rev-vdW-DF2 run on PdCl2 (C2/m, #12) finished: unit cell volume = 141.1 Å³, number of atoms in the cell = 6
PET-OMat-S (machine-learned potential) run on TiNbCu4Al2 (P4/mmm) finished: unit cell volume (8 atoms) = 111.3 Å³
MACE-MPA-0 (machine-learned potential) run on InGaZnO4 (R3m, #160) finished: volume of the conventional unit cell (hexagonal axes) = 256.4 Å³, number of atoms in the cell = 21
DFT-PBEsol run on Hf3VC2Si2 (P3m1, #156) finished: unit cell volume (Z = 1) = 112.9 Å³
GFN1-xTB (tight binding) run on NbW3Se8 (Imm2, #44) finished: cell volume = 443.4 Å³, number of formula units Z = 2
PBE+D3(BJ) run on klockmannite CuSe (P63/mmc, #194) finished: conventional cell volume = 236.9 Å³, number of formula units Z = 6, volume per atom = 19.74 Å³
rev-vdW-DF2 run on MnSe2 (R-3m, #166) finished: volume of the unit cell (hexagonal axes, 18 atoms) = 364.3 Å³
PET-MAD-S 1.6 (machine-learned potential) run on AgGaPH (P3m1) finished: unit cell volume (4 atoms) = 64.89 Å³
DFT-PBEsol run on WCo5 (Amm2) finished: unit cell volume (Z = 2) = 133.1 Å³
DFT (r2SCAN) run on Ag2MnSnSe4 (I-4) finished: cell volume V = 433.3 Å³, number of atoms in the cell = 16
r²SCAN+U run on Cs2WF7 (C2/c, #15) finished: unit-cell volume = 748.8 Å³, number of formula units Z = 4
OFR2 run on ordered Al0.5In0.5P0.25As0.25Sb0.5 (Amm2, #38) finished: cell volume V (16 atoms) = 441.9 Å³
PET-OMAD-S (machine-learned potential) run on ScTi3N4 (Pm-3m, #221) finished: unit cell volume (Z = 1) = 77.21 Å³
PET-MAD-S 1.6+D3(BJ) (machine-learned potential) run on La2YAlO6 (R-3, #148) finished: unit cell volume (hexagonal axes, 30 atoms) = 387.6 Å³, volume per atom = 12.92 Å³
DFT (r2SCAN) run on NdYbHf2Si8C3N11 (P1, #1) finished: volume of the conventional unit cell (Z = 1) = 294.3 Å³, volume per atom = 11.32 Å³
DFT (r2SCAN) run on Sr3Ge2As4 (C2/c) finished: unit-cell volume = 1008 Å³, number of atoms in the cell = 36
DFT (r2SCAN) run on Ba2Nb15O32 (R-3, #148) finished: conventional cell volume (hexagonal axes) = 1877 Å³, number of atoms in the cell = 147
DFT (r2SCAN) run on Ba3TiWO8 (R3m) finished: cell volume V (hexagonal axes) = 658.3 Å³, number of formula units Z = 3
PET-OMAD-S (machine-learned potential) run on ScZr2Co (Pnma, #62) finished: volume of the conventional unit cell (Z = 4) = 308.1 Å³
SG4 run on ordered In0.5Al0.5S (C2/c, #15) finished: volume of the unit cell (16 atoms) = 364.7 Å³
DFT (r2SCAN) run on AuAg2 (Immm, #71) finished: cell volume (Z = 2) = 104.2 Å³, volume per atom = 17.36 Å³
r²SCAN+rVV10 run on Bi10MnTe7 (P-3m1, #164) finished: volume of the conventional unit cell = 1219 Å³, number of atoms in the cell = 36
HISS run on BaZnIn3 (I4mm, #107) finished: unit-cell volume (10 atoms) = 273.2 Å³
DFT (r2SCAN) run on LuHfTaO6 (Pc, #7) finished: cell volume (18 atoms) = 211.1 Å³